{"compound": "CsVS2", "space_group": "C2/c", "method": "r2SCAN+rVV10", "unit cell volume [Å³]": 467.2, "number of formula units Z": 4}
{"compound": "AgGaO2", "space_group": "No. 123", "method": "r2SCAN+rVV10", "unit cell volume (Z = 1) [Å³]": 50.42}
{"compound": "HfZn3", "space_group": "No. 194", "method": "r2SCAN", "unit cell volume (Z = 2) [Å³]": 125.1, "volume per atom [Å³]": 15.64}
{"compound": "MoSn2S4Se2", "space_group": "No. 12", "method": "rev-vdW-DF2", "unit cell volume (18 atoms) [Å³]": 404.4, "volume per atom [Å³]": 22.47}
{"compound": "rhombohedral LaGaO3", "space_group": "R-3c", "method": "PBEsol", "unit cell volume (hexagonal axes) [Å³]": 351.3, "number of atoms in the cell": 30}
{"compound": "AlSb", "space_group": "No. 59", "method": "r2SCAN", "unit cell volume (4 atoms) [Å³]": 94.17}
{"compound": "Ti2V2CN3", "space_group": "No. 65", "method": "GFN1-xTB (tight binding)", "unit cell volume (16 atoms) [Å³]": 134.7, "volume per atom [Å³]": 8.417}
{"compound": "ZrAsTe", "space_group": "No. 71", "method": "r2SCAN+rVV10", "unit cell volume [Å³]": 285.0, "number of atoms in the cell": 12}
{"compound": "B3 TiC", "method": "GFN1-xTB (tight binding)", "unit cell volume (Z = 4) [Å³]": 95.76}
{"compound": "K2ScTe2", "space_group": "No. 164", "method": "r2SCAN+rVV10", "unit cell volume [Å³]": 390.0, "number of formula units Z": 2}
{"compound": "La3Y2Hf5N10", "space_group": "R3m", "method": "r2SCAN", "unit cell volume (hexagonal axes) [Å³]": 827.4, "number of formula units Z": 3}
{"compound": "RbK3ZnO3", "space_group": "P1", "method": "PBEsol", "unit cell volume (8 atoms) [Å³]": 166.4, "volume per atom [Å³]": 20.80}
{"compound": "Ta2Ru3Al", "space_group": "No. 123", "method": "MACE-MPA-0 (machine-learned potential)", "unit cell volume [Å³]": 90.49, "number of atoms in the cell": 6, "volume per atom [Å³]": 15.08}
{"compound": "Ti3NbSn2C2", "space_group": "No. 156", "method": "r2SCAN+rVV10", "unit cell volume [Å³]": 119.5, "number of atoms in the cell": 8, "volume per atom [Å³]": 14.94}
{"compound": "MgS", "space_group": "P63mc", "method": "MACE-MPA-0 (machine-learned potential)", "unit cell volume (32 atoms) [Å³]": 743.2}
{"compound": "YbAgIn2", "space_group": "No. 63", "method": "PBEsol", "unit cell volume [Å³]": 365.5, "number of formula units Z": 4, "volume per atom [Å³]": 22.84}